Calculated properties

According to r2SCAN, HfN4Zr2 (Cmcm, No. 63) has an elastic constant (C11) of 580 GPa, an elastic constant (C12) of 107 GPa, an elastic constant (C13) of 111 GPa, an elastic constant (C22) of 476 GPa, an elastic constant (C23) of 168 GPa and an elastic constant (C33) of 346 GPa.
At the r2SCAN level, Ca3Zr2NbN6 (C2/m) shows an elastic constant (C44) of 127 GPa, an elastic constant (C55) of 127 GPa, an elastic constant (C66) of 151 GPa, an elastic constant (C15) of -7.5 GPa, an elastic constant (C25) of 7.7 GPa and an elastic constant (C35) of 0.2 GPa.
According to r²SCAN+rVV10, C12H12N6O4 (P-1, No. 2) has an elastic constant (C45) of 0.2 GPa, an elastic constant (C46) of 1.2 GPa and an elastic constant (C56) of -1.2 GPa.
According to r²SCAN+U, AsBiMnO5 (P-1, No. 2) has an elastic constant (C24) of 7.5 GPa, an elastic constant (C25) of 4.1 GPa, an elastic constant (C26) of -30.1 GPa, an elastic constant (C34) of -0.1 GPa, an elastic constant (C35) of 13.1 GPa and an elastic constant (C36) of 12.1 GPa.
At the r2SCAN level, InPd3Sr4 (Pmm2, No. 25) shows an elastic constant (C44) of 13.4 GPa, an elastic constant (C55) of 19.3 GPa and an elastic constant (C66) of 19.9 GPa.
According to r2SCAN, CsBe2(HPO4)(PO4) (P-1) has an elastic constant (C44) of 46.4 GPa, an elastic constant (C55) of 50.3 GPa, an elastic constant (C66) of 34.2 GPa, an elastic constant (C14) of 0.8 GPa, an elastic constant (C15) of 8.0 GPa and an elastic constant (C16) of 4.3 GPa.
According to r²SCAN+rVV10, C30H22N8O2 (P-1) has an elastic constant (C45) of 3.4 GPa, an elastic constant (C46) of 2.7 GPa and an elastic constant (C56) of 1.5 GPa.
At the r2SCAN level, Sr2Ni3CuSi2 (P3m1) shows an elastic constant (C11) of 198 GPa, an elastic constant (C12) of 71.4 GPa, an elastic constant (C13) of 26.4 GPa, an elastic constant (C33) of 131 GPa, an elastic constant (C44) of 18.3 GPa and an elastic constant (C14) of 0.0 GPa.
According to r2SCAN, Dy2InNi2 (Cmmm, No. 65) has an elastic constant (C44) of 45.0 GPa, an elastic constant (C55) of 51.4 GPa and an elastic constant (C66) of 59.3 GPa.
According to r²SCAN+U and HSE06, FeO5PZn (Cc, No. 9) has an elastic constant (C46) of -12.5 GPa.
At the r2SCAN level, Ca2CrP3Pt7 (I-4m2, No. 119) shows an elastic constant (C11) of 239 GPa, an elastic constant (C12) of 122 GPa, an elastic constant (C13) of 128 GPa, an elastic constant (C33) of 251 GPa, an elastic constant (C44) of 61.1 GPa and an elastic constant (C66) of 51.6 GPa.
At the r²SCAN+rVV10 level, LiNO2·H2O (P2_1/c, No. 14) shows an elastic constant (C44) of 11.2 GPa, an elastic constant (C55) of 3.9 GPa, an elastic constant (C66) of 5.4 GPa, an elastic constant (C15) of -2.2 GPa, an elastic constant (C25) of -3.4 GPa and an elastic constant (C35) of -8.4 GPa.